## Ca3Au2Bi3 (Cmcm)
r²SCAN+rVV10 results
unit cell volume (32 atoms): 877.8 Å³
volume per atom: 27.43 Å³

## ZrZn2Ga (Fm-3m, cubic)
r2SCAN results
conventional cell volume (Z = 4): 264.9 Å³
volume per atom: 16.55 Å³